Simulation summary

| Compound | Space group | Theory | Result |
|---|---|---|---|
| intermetallic Sr2Zn3In4Ga | P-4m2 | DFT-r2SCAN | Fermi-level DOS projected onto Sr 4d orbitals (per eV per Sr atom) 0.34; Fermi-level DOS projected onto Zn 3d orbitals (per eV per Zn atom) 0.009; Fermi-level DOS projected onto In 5s orbitals (per eV per In atom) 0.041; Fermi-level DOS projected onto In 5p orbitals (per eV per In atom) 0.41; Fermi-level DOS projected onto Ga 4s orbitals (per eV per Ga atom) 0.056; Fermi-level DOS projected onto Ga 4p orbitals (per eV per Ga atom) 0.22 |
| Mn4N12OP6 | I-43m | DFT-r2SCAN | oxygen electric field gradient (Vzz) 0.00 ×10²¹ V/m²; nitrogen electric field gradient (Vzz) 5.15 ×10²¹ V/m²; N-site field-gradient asymmetry parameter 0.92; magnitude of e²qQ/h at the N site 2.55 MHz; highest NQR transition frequency for N 2.50 MHz |